compound & space group & functional & result \\
\hline
SnGeSeTe & R3m, no. 160 & rVV10 & conventional cell volume (hexagonal axes, 12 atoms) 351.3 Å³; volume per atom 29.27 Å³ \\
Ca4In2N & Cmmm & r²SCAN+rVV10 & conventional cell volume (14 atoms) 343.6 Å³; volume per atom 24.54 Å³ \\
Zn3P2 & R-3c, no. 167 & PBEsol & conventional cell volume (hexagonal axes, Z = 6) 492.1 Å³ \\
SrO2 & Pna2_1, no. 33 & PBEsol & conventional cell volume 173.7 Å³; number of formula units Z 4; volume per atom 14.48 Å³ \\
Mg2Ge2AsP3 & C2, no. 5 & HSE06 & conventional cell volume 362.4 Å³; number of atoms in the cell 16 \\
Ti4Ga2Sn5Ge & Cm, no. 8 & PET-OMat-S (machine-learned potential) & conventional cell volume 469.8 Å³; number of atoms in the cell 24 \\
Heusler Ru2HfSn & Fm-3m, no. 225 & SCAN & conventional cell volume 258.9 Å³; number of atoms in the cell 16 \\
Ni2PtGa & P4/mmm & r2SCAN & conventional cell volume 49.96 Å³; number of formula units Z 1 \\
BiPtTe5Br3 & Cc & r²SCAN+D4 & conventional cell volume 1281 Å³; number of atoms in the cell 40 \\
CsCl-type MgPd & Pm-3m & SevenNet-l3i5 (machine-learned potential) & conventional cell volume 32.44 Å³; number of atoms in the cell 2 \\
bcc Cr & - & PBE & conventional cell volume 23.09 Å³; number of atoms in the cell 2 \\
SrCu2O2 & I4_1/amd, no. 141 & AM05 & conventional cell volume (Z = 4) 289.0 Å³ \\
Pd3Zn & P6_3/mmc, no. 194 & PET-MAD-S 1.6 (machine-learned potential) & conventional cell volume (Z = 2) 115.9 Å³ \\
GaTaW8Se3S15 & P3m1, no. 156 & r²SCAN+rVV10 & conventional cell volume (28 atoms) 583.5 Å³ \\
NbMo2S6 & Cm, no. 8 & GFN1-xTB (tight binding) & conventional cell volume 303.8 Å³; number of atoms in the cell 18; volume per atom 16.88 Å³ \\
Bi2WO6 & Aea2 & PBEsol & conventional cell volume 495.4 Å³; number of formula units Z 4; volume per atom 13.76 Å³ \\
NiCu & Pm-3m & AM05 & conventional cell volume (Z = 1) 21.64 Å³ \\
Na2YScS4 & P-3m1, no. 164 & PET-OMat-S (machine-learned potential) & conventional cell volume 175.8 Å³; number of formula units Z 1 \\
NaOH & Pbcm, no. 57 & PBEsol & conventional cell volume (Z = 4) 114.1 Å³ \\
AuIn4 & Ccce & PET-OMat-S (machine-learned potential) & conventional cell volume 521.0 Å³; number of atoms in the cell 20 \\
Li7Si2B18 & Amm2, no. 38 & r2SCAN & conventional cell volume (54 atoms) 505.4 Å³ \\
AlGaP2 & P3m1, no. 156 & PBE & conventional cell volume 83.46 Å³; number of atoms in the cell 4; volume per atom 20.86 Å³ \\
SbB3As4 & P-4m2, no. 115 & LDA & conventional cell volume 133.8 Å³; number of atoms in the cell 8 \\
K2MgH2F2 & I4/mmm, no. 139 & r2SCAN & conventional cell volume 203.3 Å³; number of formula units Z 2; volume per atom 14.52 Å³ \\